Q: What does SevenNet-0 (machine-learned potential) give for HfSnGe2O8 in Cmmm?
A: The cell volume V (24 atoms) is 268.0 Å³.